{"formula": "ilmenite CdSnO3", "xc": "HSE06 hybrid DFT", "conventional cell volume (hexagonal axes, 30 atoms) [Å³]": 389.7, "volume per atom [Å³]": 12.99}
{"formula": "layered LiMoO2", "sg": "#166", "xc": "r2SCAN meta-GGA", "conventional cell volume (hexagonal axes) [Å³]": 106.7, "number of formula units Z": 3}
{"formula": "Sn2GeC", "sg": "Pm", "xc": "DFT (PBE)", "conventional cell volume [Å³]": 265.1, "number of atoms in the cell": 12, "volume per atom [Å³]": 22.10}
{"formula": "Ba4P2S", "sg": "Fd-3m", "xc": "r²SCAN+rVV10", "conventional cell volume [Å³]": 2342, "number of formula units Z": 8, "volume per atom [Å³]": 41.82}
{"formula": "Rb3K5Be8O12", "sg": "#6", "xc": "r²SCAN+rVV10", "unit cell volume [Å³]": 410.8, "number of formula units Z": 1}
{"formula": "LiPd7", "sg": "#225", "xc": "RPBE", "unit cell volume [Å³]": 493.6, "number of formula units Z": 4, "volume per atom [Å³]": 15.43}
{"formula": "HfS2", "sg": "#186", "xc": "optB88-vdW", "unit cell volume [Å³]": 134.5, "number of formula units Z": 2}
{"formula": "ScPdNiGa", "sg": "#216", "xc": "DFT (PBEsol)", "volume of the unit cell (16 atoms) [Å³]": 232.1, "volume per atom [Å³]": 14.51}